DFT results

Q: What does r2SCAN+rVV10 give for C₂₀H₃₆NiS₈ (space group P-1)?
A: The hole effective mass along the a axis is 2.3 m₀ and the hole eff. mass (14° from [01−1]) is 44 m₀.

Task: estimate the r2SCAN+U result for ZnFeP₂O₇ (space group P-1).
Answer: n(Zn 3d) per atom summed over filled states 10, occupied Zn 3d band center relative to the valence band maximum -5.48 eV, n(Fe 3d) per atom summed over filled states 6.2, occupied Fe 3d band center relative to the valence band maximum -3.15 eV, n(P 3p) per atom summed over filled states 1.1 and occupied P 3p band center relative to the valence band maximum -6.97 eV

Q: What does r2SCAN+U give for PbInNpBr6 (space group P-31c)?
A: The abs(m_spin) on Np (SOC) is 3.65 μ_B and the total ms (with SOC) is 3.88 μB per formula unit.

Q: What does r2SCAN+rVV10 give for Cs2K2HgAs2 (space group R-3m)?
A: The enthalpy of formation is -0.55 eV per atom.

Q: What does HSE give for AcPuO5 (space group Immm)?
A: The theoretical smallest valence-to-conduction band separation at the same k-point is 3.06 eV.

Q: What does r2SCAN+rVV10 give for IrPdIn₂ (space group P4/mmm)?
A: The theoretical E_gap is 0.00 eV.

Task: estimate the r²SCAN result for Fe₃IrSi₄ (space group R3).
Answer: shear modulus of elasticity 111 GPa and Young modulus 281 GPa

Q: What does r²SCAN give for Ba10Al3Ge7 (space group P63/mcm)?
A: The average Ba Bader charge is 1.15 e, the average Al Bader charge is 1.04 e and the average Ge Bader charge is -2.07 e.

Q: What does r2SCAN+rVV10 give for the (0001) face of Ba₃Al₃P₅ (space group R-3c) (outermost layer 3 Ba, subsurface 3 P, from the bulk band edges)?
A: The surface IP is 3.10 eV.

Task: estimate the optB88-vdW result for a Zn-for-Cu substitution in TiCuAl (space group I4mm) (1-in-9 replacement) (remark: doubtful: it includes the strain energy of another functional's geometry).
Answer: substitution energy E_sub 0.13 eV

Q: What does r²SCAN give for BaY₂WTe₆ (space group Cm)?
A: The atomic volume is 37.6 A^3/atom.

Task: estimate the r²SCAN result for Ag3Al (space group Pmm2) (on the lattice of Ag3In) (remark: doubtful: the cells may differ in a second way, such as a distortion that only some of them made, so their differences needn't come from the stated change).
Answer: dimensionless electron–phonon coupling λel-ph 0.542 and mean free path le of conduction electrons at 300 K 10.38 nm

Q: What does r2SCAN with HSE06 band edges give for interstitial N in Ba3P6O6N8 (space group P-3) (in equilibrium with the phases into which the crystal would decompose) (remark: further charges may be stable)?
A: The formation energy E_f of the defect with charge -3 for a Fermi level at the top of the valence band is 11.51 eV.

Q: What does r2SCAN with HSE06 band edges give for a Se vacancy in kesterite Cu₂BeSnSe₄ (in the growth environment that most promotes this defect) (remark: further charges may be stable)?
A: The formation energy E_f of the defect with charge 0 for a Fermi level at the top of the valence band is 1.28 eV.

Task: estimate the r2SCAN+rVV10 result for NaB₆C₆N₁₂H₃₀I (space group R-3).
Answer: B quadrupolar coupling magnitude 1.37 MHz, highest ν_NQR(B) 0.785 MHz, C-site Vzz -6.03 ×10²¹ V/m², carbon electric field gradient (EFG) asymmetry parameter 0.04, I-site Vzz -8.96 ×10²¹ V/m² and iodine electric field gradient (EFG) asymmetry parameter 0.00

Q: What does r²SCAN give for Ca₉In₄H (space group I4/m)?
A: The density of states at the Fermi energy is 0.68 per eV per atom.